Simulation summary

According to r2SCAN meta-GGA, Ti3B4 (Immm) has a resistivity rise at 300 K of 0.50 % per K, a resistivity at 77 K of 0.44 μΩ cm, a resistivity of 8nm wire along best of three axes at 300 K of 16 μΩ cm, a current weighted mean free path at 300 K of 12 nm, a Drude lifetime at 300 K of 23 fs and an electronic thermal conductivity by Wiedemann Franz at 300 K of 56 W/(m K). According to r2SCAN meta-GGA, YTaB4 (P6/mmm) has a resistivity rise at 300 K of 0.50 % per K, a resistivity at 77 K of 0.62 μΩ cm, a resistivity of 8nm wire along best of three axes at 300 K of 22 μΩ cm, a current weighted mean free path at 300 K of 24 nm, a Drude lifetime at 300 K of 27 fs and an electronic thermal conductivity by Wiedemann Franz at 300 K of 89 W/(m K). At the PBEsol with spin–orbit coupling level, La3SnO (Pm-3m) shows a resistivity rise at 300 K of 0.35 % per K, a resistivity at 77 K of 6.4 μΩ cm, a resistivity of 8nm wire along best of three axes at 300 K of 41 μΩ cm, a current weighted mean free path at 300 K of 3.5 nm, a Drude lifetime at 300 K of 6.7 fs and an electronic thermal conductivity by Wiedemann Franz at 300 K of 23 W/(m K). At the r2SCAN meta-GGA level, Ti4Ru5Zn (P4/mmm) shows a resistivity rise at 300 K of 0.37 % per K, a resistivity at 77 K of 1.6 μΩ cm, a resistivity of 8nm wire along best of three axes at 300 K of 25 μΩ cm, a current weighted mean free path at 300 K of 16 nm, a Drude lifetime at 300 K of 19 fs and an electronic thermal conductivity by Wiedemann Franz at 300 K of 62 W/(m K). According to r2SCAN meta-GGA, Zr6ON2 (Pnnm) has a resistivity rise at 300 K of 0.40 % per K, a resistivity at 77 K of 16 μΩ cm, a resistivity of 8nm wire along best of three axes at 300 K of 140 μΩ cm, a current weighted mean free path at 300 K of 1.8 nm, a Drude lifetime at 300 K of 6.8 fs and an electronic thermal conductivity by Wiedemann Franz at 300 K of 5.2 W/(m K). At the r2SCAN meta-GGA level, B2 AuZn shows a resistivity rise at 300 K of 0.34 % per K, a resistivity at 77 K of 2.5 μΩ cm, a resistivity of 8nm wire along best of three axes at 300 K of 22 μΩ cm, a current weighted mean free path at 300 K of 9.2 nm, a Drude lifetime at 300 K of 5.0 fs and an electronic thermal conductivity by Wiedemann Franz at 300 K of 70 W/(m K). At the PBEsol with spin–orbit coupling level, Ta4CuGe (I422) shows a resistivity rise at 300 K of 0.35 % per K, a resistivity at 77 K of 7.6 μΩ cm, a resistivity of 8nm wire along best of three axes at 300 K of 34 μΩ cm, a current weighted mean free path at 300 K of 4.4 nm, a Drude lifetime at 300 K of 10 fs and an electronic thermal conductivity by Wiedemann Franz at 300 K of 18 W/(m K). According to r2SCAN meta-GGA, Nb2CP (P63/mmc) has a resistivity rise at 300 K of 0.42 % per K, a resistivity at 77 K of 1.7 μΩ cm, a resistivity of 8nm wire along best of three axes at 300 K of 29 μΩ cm, a current weighted mean free path at 300 K of 7.2 nm, a Drude lifetime at 300 K of 10 fs and an electronic thermal conductivity by Wiedemann Franz at 300 K of 40 W/(m K). According to r2SCAN meta-GGA, L12 TaRh3 has a resistivity rise at 300 K of 0.37 % per K, a resistivity at 77 K of 1.1 μΩ cm, a resistivity of 8nm wire along best of three axes at 300 K of 20 μΩ cm, a current weighted mean free path at 300 K of 14 nm, a Drude lifetime at 300 K of 18 fs and an electronic thermal conductivity by Wiedemann Franz at 300 K of 87 W/(m K).